DFT results

compound; space group; method; result
2H-molybdenum(IV) telluride; -; r2SCAN+rVV10; "axial strain εa (%) at a volume strain of 1% 0.16; percentage lattice strain Δc/c at 1% volume dilatation 0.68"
chalcopyrite CdGeAs2; I-42d; r2SCAN+rVV10; "axial strain εa (%) at a volume strain of 1% 0.30; percentage lattice strain Δc/c at 1% volume dilatation 0.39"
TaOI₂; C2/m, No. 12; r2SCAN+rVV10; "axial strain εa (%) at a volume strain of 1% 0.81; percent change in lattice parameter b per 1% change in volume 0.06; percentage lattice strain Δc/c at 1% volume dilatation 0.12"
2H-carborundum; -; r2SCAN meta-GGA; "axial strain εa (%) at a volume strain of 1% 0.33; percentage lattice strain Δc/c at 1% volume dilatation 0.34"